At the r²SCAN+rVV10 level, Cs2HfSe3 in Cmcm shows a formation energy of -1.62 eV per atom.
According to r²SCAN, beta-Cu2HgI4 in I-42m has a formation energy of -0.28 eV per atom.
In the lab, Al4CO4 (phase not stated) shows a formation enthalpy of -557.8 kcal/mol (298 K, critically assessed value). According to r²SCAN, Al4CO4 in I-4 has a formation energy of -2.44 eV per atom.
According to r²SCAN, AgAlWO5 in Cc has a formation energy of -2.19 eV per atom.
At the r²SCAN level, Pt2Sn3Te3 in R-3 shows a formation energy of -0.37 eV per atom.
At the r²SCAN level, LaMn6SiO12 in R-3 shows a formation energy of -2.41 eV per atom.
Experiment gives ZnSnAs2 (I-42d) a formation enthalpy of -58.6 kJ/mol, or -0.152 eV/atom. According to r²SCAN, chalcopyrite ZnSnAs2 has a formation energy of -0.26 eV per atom.
At the GGA-PBEsol level, LaYNb2O8 in C2 shows a formation energy of -3.27 eV per atom.
According to r²SCAN+U+rVV10, Sr4FeO5 in Pmmm has a formation energy of -2.76 eV per atom.
At the r²SCAN+rVV10 level, TlZnMoO4(OH) in P3_1 shows a formation energy of -1.66 eV per atom.
At the GGA-PBE level, CaIr4B4 in P4_2/n shows a formation energy of -0.49 eV per atom.
According to GGA-PBE, Ta4Te in P4/nmm has a formation energy of -0.13 eV per atom.
According to r²SCAN, LaNiC2 in Cc has a formation energy of -0.33 eV per atom.
According to GGA-PBEsol, HfV2N3 in P-3m1 has a formation energy of -1.33 eV per atom.
According to r²SCAN+U, K2MnVBr6 in P21/c has a formation energy of -1.52 eV per atom.
At the r²SCAN level, Pt3Tl2Pb in P6/mmm shows a formation energy of -0.10 eV per atom.
According to GGA-PBE, Ba2CaAu2 in Immm has a formation energy of -0.62 eV per atom.
At the GGA-PBEsol level, WMoSi4 in P4/mmm shows a formation energy of -0.53 eV per atom.
According to r²SCAN, Ni7O8 in Fm-3m has a formation energy of -1.16 eV per atom.
At the r²SCAN level, MgZnGa in P-6m2 shows a formation energy of -0.12 eV per atom.
At the r²SCANh level, AgAuO2 in P2_1/c shows a formation energy of -0.18 eV per atom.
According to r²SCAN+rVV10, RbAgCu2I4 in P2 has a formation energy of -0.55 eV per atom.
At the GGA-PBE level, TiTa2Os2 in R-3m shows a formation energy of -0.35 eV per atom.
In experiments on ZnAl2O4 (Fd-3m), the formation enthalpy is -2067 kJ/mol (cubic). At the GGA-PBEsol level, ZnAl2O4 spinel in Fd-3m shows a formation energy of -2.74 eV per atom.